* TlCuUS3 (space group Cmcm): DFT-r2SCAN energy above hull 0.0 meV/atom, cohesive energy 4.57 eV/atom, density 6.90 g/cm³, formation energy with spin-orbit coupling -1.164 eV/atom
* YAgF4 (space group P4/mmm, #123): DFT-r2SCAN energy above hull 43 meV/atom, cohesive energy 5.09 eV/atom, density 5.31 g/cm³